compound  symmetry  theory  result
CoNi3Ir2  Fddd, No. 70  DFT (r2SCAN)  EFG tensor eigenvalue Vzz for Co -3.99 ×10²¹ V/m²; Co quadrupolar coupling magnitude 40.5 MHz; highest ν_NQR(Co) 8.26 MHz
Ti2TaZn6  P6/mmm  DFT (r2SCAN)  EFG tensor eigenvalue Vzz for Ti -7.66 ×10²¹ V/m²; quadrupole asymmetry parameter for titanium 0.03; Ti quadrupolar coupling magnitude 45.8 MHz; highest ν_NQR(Ti) 9.80 MHz; EFG tensor eigenvalue Vzz for Ta -48.3 ×10²¹ V/m²; quadrupole asymmetry parameter for tantalum 0.00
BaPtSn2Ge  I4mm, No. 107  DFT (r2SCAN)  EFG tensor eigenvalue Vzz for Ge -7.88 ×10²¹ V/m²; quadrupole asymmetry parameter for germanium 0.00; Ge quadrupolar coupling magnitude 37.3 MHz; highest ν_NQR(Ge) 6.22 MHz
YbAlB4  Pbam, No. 55  DFT (r2SCAN)  EFG tensor eigenvalue Vzz for Al 0.50 ×10²¹ V/m²; quadrupole asymmetry parameter for aluminum 0.74; Al quadrupolar coupling magnitude 1.77 MHz; highest ν_NQR(Al) 0.489 MHz
Ag2ZnCoF6  P21/c, No. 14  r²SCAN+U  EFG tensor eigenvalue Vzz for Ag -2.94 ×10²¹ V/m²; quadrupole asymmetry parameter for silver 0.18; EFG tensor eigenvalue Vzz for Zn 0.28 ×10²¹ V/m²; quadrupole asymmetry parameter for zinc 0.36; Zn quadrupolar coupling magnitude 0.837 MHz; highest ν_NQR(Zn) 0.245 MHz
WFe4Ni  F-43m, No. 216  DFT (r2SCAN)  EFG tensor eigenvalue Vzz for W 0.00 ×10²¹ V/m²; EFG tensor eigenvalue Vzz for Fe -6.58 ×10²¹ V/m²; quadrupole asymmetry parameter for iron 0.00; EFG tensor eigenvalue Vzz for Ni 0.00 ×10²¹ V/m²
Sc3RhInAl2Ge2  Amm2, No. 38  DFT (r2SCAN)  EFG tensor eigenvalue Vzz for Rh -4.27 ×10²¹ V/m²; quadrupole asymmetry parameter for rhodium 0.02; EFG tensor eigenvalue Vzz for In -11.9 ×10²¹ V/m²; quadrupole asymmetry parameter for indium 0.54; In quadrupolar coupling magnitude 222 MHz; highest ν_NQR(In) 36.1 MHz
CaLaIrCu  Amm2, No. 38  DFT (r2SCAN)  EFG tensor eigenvalue Vzz for Ca -1.72 ×10²¹ V/m²; quadrupole asymmetry parameter for calcium 0.29; Ca quadrupolar coupling magnitude 1.70 MHz; highest ν_NQR(Ca) 0.361 MHz; quadrupole asymmetry parameter for lanthanum 0.93
Ba2NiPtO6  P-3m1, No. 164  r²SCAN+U  EFG tensor eigenvalue Vzz for Ba 15.5 ×10²¹ V/m²; quadrupole asymmetry parameter for barium 0.00; Ba quadrupolar coupling magnitude 88.4 MHz; highest ν_NQR(Ba) 44.2 MHz; EFG tensor eigenvalue Vzz for Ni 4.04 ×10²¹ V/m²; quadrupole asymmetry parameter for nickel 0.00
BaAg2  P6/mmm, No. 191  DFT (r2SCAN)  EFG tensor eigenvalue Vzz for Ba -0.32 ×10²¹ V/m²; quadrupole asymmetry parameter for barium 0.00; Ba quadrupolar coupling magnitude 1.83 MHz; highest ν_NQR(Ba) 0.913 MHz; EFG tensor eigenvalue Vzz for Ag 8.61 ×10²¹ V/m²; quadrupole asymmetry parameter for silver 0.00
Li3Mg2F7  Cmc21, No. 36  DFT (r2SCAN)  EFG tensor eigenvalue Vzz for Mg 0.59 ×10²¹ V/m²; quadrupole asymmetry parameter for magnesium 0.53; Mg quadrupolar coupling magnitude 2.84 MHz; highest ν_NQR(Mg) 0.812 MHz
La2RuGa6  Fm-3m, No. 225  DFT (r2SCAN)  EFG tensor eigenvalue Vzz for La 0.00 ×10²¹ V/m²; EFG tensor eigenvalue Vzz for Ru 0.00 ×10²¹ V/m²; EFG tensor eigenvalue Vzz for Ga -2.31 ×10²¹ V/m²; quadrupole asymmetry parameter for gallium 0.00; Ga quadrupolar coupling magnitude 9.56 MHz; highest ν_NQR(Ga) 4.78 MHz
La2RhPd  P21/m, No. 11  DFT (r2SCAN)  EFG tensor eigenvalue Vzz for Rh -6.34 ×10²¹ V/m²; quadrupole asymmetry parameter for rhodium 0.47; EFG tensor eigenvalue Vzz for Pd 6.52 ×10²¹ V/m²; quadrupole asymmetry parameter for palladium 0.18; Pd quadrupolar coupling magnitude 104 MHz; highest ν_NQR(Pd) 31.0 MHz
CoIrGe  Pnma, No. 62  DFT (r2SCAN)  EFG tensor eigenvalue Vzz for Co 2.78 ×10²¹ V/m²; quadrupole asymmetry parameter for cobalt 0.52; Co quadrupolar coupling magnitude 28.3 MHz; highest ν_NQR(Co) 5.89 MHz; EFG tensor eigenvalue Vzz for Ge 7.78 ×10²¹ V/m²; quadrupole asymmetry parameter for germanium 0.09
K2Ag2SiS4  Fddd, No. 70  DFT (r2SCAN)  EFG tensor eigenvalue Vzz for Si -0.42 ×10²¹ V/m²; quadrupole asymmetry parameter for silicon 0.30; EFG tensor eigenvalue Vzz for S 9.66 ×10²¹ V/m²; quadrupole asymmetry parameter for sulfur 0.96; S quadrupolar coupling magnitude 16.2 MHz; highest ν_NQR(S) 9.27 MHz
Tl2ThBr4Cl2  C2/m, No. 12  r²SCAN+rVV10  EFG tensor eigenvalue Vzz for Br -3.74 ×10²¹ V/m²; quadrupole asymmetry parameter for bromine 0.63; Br quadrupolar coupling magnitude 27.9 MHz; highest ν_NQR(Br) 14.9 MHz; EFG tensor eigenvalue Vzz for Cl 0.71 ×10²¹ V/m²; quadrupole asymmetry parameter for chlorine 0.88
LiMg2In3  Cmmm, No. 65  DFT (r2SCAN)  EFG tensor eigenvalue Vzz for Li 0.01 ×10²¹ V/m²
CrSb(PO4)2  P21/m, No. 11  r²SCAN+U  EFG tensor eigenvalue Vzz for Cr -2.80 ×10²¹ V/m²; quadrupole asymmetry parameter for chromium 0.56; Cr quadrupolar coupling magnitude 10.2 MHz; highest ν_NQR(Cr) 5.34 MHz; EFG tensor eigenvalue Vzz for Sb -27.3 ×10²¹ V/m²; quadrupole asymmetry parameter for antimony 0.29
Nb2RuPd  P4/mmm, No. 123  DFT (r2SCAN)  EFG tensor eigenvalue Vzz for Nb -0.50 ×10²¹ V/m²; quadrupole asymmetry parameter for niobium 0.00; Nb quadrupolar coupling magnitude 3.91 MHz; highest ν_NQR(Nb) 0.651 MHz; EFG tensor eigenvalue Vzz for Ru 7.64 ×10²¹ V/m²; quadrupole asymmetry parameter for ruthenium 0.00
SrBi3Ru4O14  C2, No. 5  DFT (r2SCAN)  EFG tensor eigenvalue Vzz for Sr -11.0 ×10²¹ V/m²; quadrupole asymmetry parameter for strontium 0.25; Sr quadrupolar coupling magnitude 81.3 MHz; highest ν_NQR(Sr) 13.5 MHz
Ba4Pd3ThO12  R-3m, No. 166  DFT (r2SCAN)  EFG tensor eigenvalue Vzz for Th -12.2 ×10²¹ V/m²; quadrupole asymmetry parameter for thorium 0.00; Th quadrupolar coupling magnitude 915 MHz; highest ν_NQR(Th) 274 MHz
Ba2LaWO6  P21/c, No. 14  r²SCAN+U  EFG tensor eigenvalue Vzz for Ba -7.02 ×10²¹ V/m²; quadrupole asymmetry parameter for barium 0.38; Ba quadrupolar coupling magnitude 40.1 MHz; highest ν_NQR(Ba) 20.5 MHz; EFG tensor eigenvalue Vzz for La 7.56 ×10²¹ V/m²; quadrupole asymmetry parameter for lanthanum 0.39
K3IrO4  I4/mmm  DFT (r2SCAN)  EFG tensor eigenvalue Vzz for O -2.35 ×10²¹ V/m²; O quadrupolar coupling magnitude 1.45 MHz; highest ν_NQR(O) 0.436 MHz
Mg3CoCl8  R-3m, No. 166  r²SCAN+U+rVV10  EFG tensor eigenvalue Vzz for Mg 0.27 ×10²¹ V/m²; quadrupole asymmetry parameter for magnesium 0.13; Mg quadrupolar coupling magnitude 1.29 MHz; highest ν_NQR(Mg) 0.385 MHz; EFG tensor eigenvalue Vzz for Co 8.65 ×10²¹ V/m²; quadrupole asymmetry parameter for cobalt 0.00